1. IrS2 (space group Pnma), at 300 K: r²SCAN median phonon group velocity (heat-carrying modes, minimum-κ direction) 2.2 km/s, median heat-carrier lifetime in the least thermally conductive direction 55 ps
2. Na4RuH6 (space group R-3c), at 300 K: r²SCAN median group velocity v_g of the heat carriers 2.6 km/s
3. Na2ZnPt2O6 (space group C2/m), at 300 K: r²SCAN median phonon group velocity (heat-carrying modes, minimum-κ direction) 1.7 km/s, median heat-carrier lifetime in the least thermally conductive direction 15 ps
4. Cu2InGaO4 (space group P-3m1), at 600 K: r²SCAN median phonon group velocity (heat-carrying modes, minimum-κ direction) 2.0 km/s, median heat-carrier lifetime in the least thermally conductive direction 6.4 ps
5. CdCl2-type NiCl2, at 600 K: r²SCAN+U+rVV10 median phonon group velocity (heat-carrying modes, minimum-κ direction) 1.6 km/s, median heat-carrier lifetime in the least thermally conductive direction 11 ps
6. ScI3 (space group R-3), at 300 K: r²SCAN+rVV10 median phonon group velocity (heat-carrying modes, minimum-κ direction) 1.0 km/s, median heat-carrier lifetime in the least thermally conductive direction 16 ps
7. C16H6O10Ti2 (space group I4122), at 300 K: r²SCAN+rVV10 median phonon group velocity (heat-carrying modes, minimum-κ direction) 1.6 km/s
8. SiAsS (space group P-1), at 300 K: r²SCAN+rVV10 median group velocity v_g of the heat carriers in the direction of maximum thermal conductivity 3.6 km/s, median τ of heat-carrying phonons along the κ_max direction 18 ps
9. PbSb2O6-type MnSb2O6, at 300 K: r²SCAN+U median phonon group velocity (heat-carrying modes, minimum-κ direction) 1.9 km/s, median heat-carrier lifetime in the least thermally conductive direction 12 ps
10. SrHo2S4 (space group Pnma), at 600 K: r²SCAN median phonon group velocity (heat-carrying modes, minimum-κ direction) 1.6 km/s, median heat-carrier lifetime in the least thermally conductive direction 8.0 ps
11. Sr3Fe2O4Cl2 (space group I4/mmm), at 600 K: r²SCAN+U median phonon group velocity (heat-carrying modes, minimum-κ direction) 1.5 km/s, median heat-carrier lifetime in the least thermally conductive direction 3.4 ps
12. Sr2Cu3O4Br2 (space group I4/mmm), at 300 K: r²SCAN median group velocity v_g of the heat carriers in the direction of maximum thermal conductivity 1.9 km/s, median τ of heat-carrying phonons along the κ_max direction 4.7 ps
13. CoMn5O12 (space group C2/m), at 600 K: r²SCAN+U+rVV10 median phonon group velocity (heat-carrying modes, minimum-κ direction) 1.8 km/s, median heat-carrier lifetime in the least thermally conductive direction 14 ps
14. TaCl4 (space group C2/m), at 300 K: r²SCAN+rVV10 median group velocity v_g of the heat carriers in the direction of maximum thermal conductivity 2.6 km/s, median τ of heat-carrying phonons along the κ_max direction 6.7 ps
15. Mg2AlO2(BO3) (space group Pbam), at 600 K: r²SCAN median group velocity v_g of the heat carriers in the direction of maximum thermal conductivity 4.1 km/s, median τ of heat-carrying phonons along the κ_max direction 1.6 ps
16. AlSiS (space group R-3m), at 600 K: r²SCAN+rVV10 median phonon group velocity (heat-carrying modes, minimum-κ direction) 2.0 km/s, median heat-carrier lifetime in the least thermally conductive direction 35 ps